Crystal, Functional, Free energy of segregation to grain boundaries [eV], Segregation energy at the deepest site [eV], Volume added per dissolved atom [Å³]
Zn-doped Al at 600 K, r2SCAN, -0.160, -0.212, -1.00